When negative charge carriers (e⁻) in SnTeSe4 in C2/m is calculated with r2SCAN+SOC (remark: The undoped crystal's own electrons and holes change the coefficient by 10 μV/K or more up to 10¹⁸ per cm³ at 300 K, up to 10¹⁹ at 600 K and up to 10²⁰ at 900 K, and the second set's often at heavier doping and lower temperature too. Those values hang on the gap, and on giving electrons and holes the same relaxation time. r2SCAN usually makes a gap too narrow. HSE06 gives these bands a gap of 0.47 eV), the thermopower S with 1e+18 carriers/cm³ at 900 K is -43 μV K⁻¹, the thermopower S with 1e+19 carriers/cm³ at 900 K is -78 μV K⁻¹, the thermopower S with 1e+20 carriers/cm³ at 900 K is -196 μV K⁻¹ and the thermopower S with 1e+21 carriers/cm³ at 900 K is -88 μV K⁻¹.
We ran r2SCAN shifted to the HSE06 gap on orthorhombic MgGeN2 and found that its direct-transition absorption onset at α = 1 × 10⁴ cm⁻¹ is 4.21 eV, its calculated absorption onset relative to the band gap is 0.07 eV, its direct-transition absorption onset at α = 10 × 10⁴ cm⁻¹ is 4.99 eV, its direct absorption coefficient at 589 nm is 0.00 per μm and its ideal PCE at 0.5 μm absorber thickness (direct transitions only) is 0.0 %.
When BaTeS3 in Pna2_1 is calculated with r2SCAN and r2SCAN+rVV10, the ion-clamped dielectric constant is 6.58, the vibrational part of the static dielectric constant is 5.90, the index of refraction is 2.57, the birefringence magnitude is 0.125, the reflectivity below the band gap is 0.193 and the electronic polarizability volume is 22.1 Å³ per formula unit.
We ran r²SCAN on BaSnGe3O9 in P-6c2 and found that its Ge–O nearest-neighbor distance is 1.73 Å, its Sn–O nearest-neighbor distance is 2.05 Å and its Ba–O nearest-neighbor distance is 2.80 Å.
We ran r²SCAN on Ge5SiC2 in R3m and found that its lowest optical-branch frequency at the BZ center (negative for an imaginary mode) is 66.49 cm-1.
When Li4TaO5 in I4/m is calculated with HSE, the calculated single-spin-channel band gap is 5.81 eV.
We ran r2SCAN+rVV10 on CuBe2GaTe4 in I-42m (temperature: 600 K) and found that its median mean free path of heat-carrying phonons is 68 nm, its median phonon group velocity (heat-carrying modes) is 2.1 km s⁻¹ and its median relaxation time of heat-carrying phonons is 30 ps.
When a film of SrPd2(100) (Fd-3m) on Cr5B3(001) (I4/mcm) is calculated with r2SCAN+rVV10, the ideal work of separation (W_sep) is 3.21 J/m², the minimum distance across the interface d_min is 2.44 Å and the work function difference (SrPd2 minus Cr5B3) is -0.568 eV.
We ran r²SCAN on K2LiAsF6 in Pmmn and found that its mean atomic volume is 14 A^3/atom.
We ran r²SCAN on RuCoGa2 in C2/m (remark: doubtful: two programs disagree under PBEsol) and found that its density of states within about 0.4 eV of the Fermi energy is 0.545 states/eV per atom.
When Rb2CuCdF6 in Cmmm is calculated with r2SCAN+U, the unsigned quadrupole coupling constant (QCC) of Cu is 151 MHz, the frequency of the uppermost Cu NQR line is 76.3 MHz, the Vzz(Cd) is 4.79 ×10²¹ V/m² and the Cd quadrupolar asymmetry parameter ηQ is 0.09.
When Al5Bi3Se3 in Pmm2 is calculated with PET-MAD-S 1.6 (machine-learned potential) (remark: without LO-TO splitting), the highest optical phonon frequency at Γ is 403 cm-1.
When a (010) slab of NdSBr in P2_1/c (outermost layer S, subsurface Br, from the bulk band edges) is calculated with HSE (remark: 4f levels left out), the surface electron affinity χ is 3.7 eV.
We ran r2SCAN+rVV10 on K2MnP2S6 in P2_1/c and found that its energy above hull (E_hull) is 0.0 meV/atom, its cohesive energy per atom is 3.73 eV per atom and its crystal density is 2.43 g cm⁻³.
We ran r2SCAN with HSE06 band edges on a cobalt-on-copper substitution in CaCuAs in P6_3/mmc (at the chemical potential limit most favorable to the defect) (remark: further charges may be stable) and found that its defect formation energy at mid-gap is 0.53 eV.
We ran r²SCAN on Ti2Fe2Ir2InGa in P-4m2 and found that its interband imaginary permittivity ε″ at 0.5 eV is 54, its interband imaginary permittivity ε″ at 0.75 eV is 41, its interband imaginary permittivity ε″ at 1 eV is 31, its interband imaginary permittivity ε″ at 1.25 eV is 28, its interband imaginary permittivity ε″ at 1.5 eV is 22 and its interband imaginary permittivity ε″ at 2 eV is 19.
When Ba5SbP2 in I4/mcm is calculated with r2SCAN+rVV10, the number of electrons per f.u. not assigned to any atom is 0.16.
We ran HSE on Mg vacancy in Mg3(BO3)2 in Pnnm (site 2a at 0 0 0) and found that its double acceptor level (−/2−) above Ev is 1.91 eV and its double acceptor level (−/2−) below Ec is 5.36 eV.
When Li4AuI5 in R3m is calculated with r2SCAN+rVV10, the mean Bader effective charge QB of Li is 0.89 e, the mean Bader effective charge QB of Au is 0.02 e and the mean Bader effective charge QB of I is -0.72 e.
When holes in BaTiV2O8 in P-3m1 is calculated with HSE06+SOC, the peak thermoelectric power factor per relaxation time at 300 K is 8.2 ×10¹⁰ W/(m K² s), the peak thermoelectric power factor per relaxation time at 600 K is 17 ×10¹⁰ W/(m K² s) and the peak thermoelectric power factor per relaxation time at 900 K is 28 ×10¹⁰ W/(m K² s).
When Gd2Ta2O7Cl2 in C2/m is calculated with r²SCAN, the electron effective mass along the b axis is 1.1 m₀ and the me* at 2° from c is 3.3 m₀.
We ran HSE on MgHgS2 in R-3m and found that its calculated Eg^dir is 3.02 eV, its calculated band gap in the presence of spin-orbit coupling is 2.46 eV and its calculated lowest direct energy gap with spin–orbit effects is 3.02 eV.
We ran GW (G₀W₀@HSE06) on Sc3GaO6 in P-3m1 (at the lattice parameters of Sc3InO6) and found that its calculated bandgap is 4.2 eV.
We ran r²SCAN on Ni2VTe3 in P2_1/m and found that its crystal elongation from the Wulff construction is 1.22, its Wulff shape flatness is 9.42 and its surface area fraction of the dominant form on the equilibrium crystal shape is 83 %.